We ran r²SCAN on HfPt5As in P4/mmm, tetragonal and found that its states at Fermi level with spin-orbit coupling is 0.40 per eV per atom.

We ran r²SCAN on Y3Mg2Ir2PtZn in Amm2 and found that its states at Fermi level with spin-orbit coupling is 0.55 per eV per atom and its cohesive energy with spin-orbit coupling is 4.70 eV/atom.

We ran r²SCAN on Ba2BiCu3O6 in P4/mmm, tetragonal and found that its states at Fermi level with spin-orbit coupling is 0.17 per eV per atom.

We ran r²SCAN on Sc2CoPt in P4/mmm, tetragonal and found that its states at Fermi level with spin-orbit coupling is 0.36 per eV per atom and its cohesive energy with spin-orbit coupling is 5.30 eV/atom.

We ran r²SCAN on Sc6SbS4 in Cmcm, orthorhombic and found that its states at Fermi level with spin-orbit coupling is 0.65 per eV per atom.

When ScAgAu2Ga2 in P-3m1, trigonal is calculated with r²SCAN, the states at Fermi level with spin-orbit coupling is 0.47 per eV per atom.

When ScHf4N5 in R-3m, rhombohedral is calculated with r²SCAN, the states at Fermi level with spin-orbit coupling is 0.27 per eV per atom and the cohesive energy with spin-orbit coupling is 7.17 eV/atom.

We ran r²SCAN on Ni3P-type Ta3Ge and found that its states at Fermi level with spin-orbit coupling is 0.58 per eV per atom.

When Eu2SI in R-3m, rhombohedral is calculated with r2SCAN+rVV10, the states at Fermi level with spin-orbit coupling is 0.35 per eV per atom.

We ran r²SCAN on CaPt5P2 in Immm, orthorhombic and found that its states at Fermi level with spin-orbit coupling is 0.46 per eV per atom and its cohesive energy with spin-orbit coupling is 5.00 eV/atom.

When Cs3Rb2BaI6 in C2/m is calculated with r2SCAN+rVV10, the states at Fermi level with spin-orbit coupling is 0.39 per eV per atom.

When Ca4PtIn in C2/c is calculated with r²SCAN, the states at Fermi level with spin-orbit coupling is 0.55 per eV per atom.

When Ta2MoCo9 in P4/mmm, tetragonal is calculated with r²SCAN, the states at Fermi level with spin-orbit coupling is 0.48 per eV per atom.

We ran r²SCAN on Mg2Au6Al in P4_2/mnm, tetragonal and found that its states at Fermi level with spin-orbit coupling is 0.20 per eV per atom.

When BaYTe2 in R-3m, rhombohedral is calculated with r2SCAN+rVV10, the states at Fermi level with spin-orbit coupling is 0.45 per eV per atom.

When TiNbSn in I4/mmm, tetragonal is calculated with r²SCAN, the states at Fermi level with spin-orbit coupling is 0.60 per eV per atom.

When Sr3Ga2Sn2 in Immm, orthorhombic is calculated with r²SCAN, the states at Fermi level with spin-orbit coupling is 0.27 per eV per atom.

We ran r²SCAN on Rh2Ir3S8 in C2/m, monoclinic and found that its states at Fermi level with spin-orbit coupling is 0.50 per eV per atom and its cohesive energy with spin-orbit coupling is 4.55 eV/atom.

When CaIn15Sn4 in P4/mmm, tetragonal is calculated with r²SCAN, the states at Fermi level with spin-orbit coupling is 0.44 per eV per atom.

When HfPdAuZn in F-43m is calculated with r²SCAN, the states at Fermi level with spin-orbit coupling is 0.49 per eV per atom.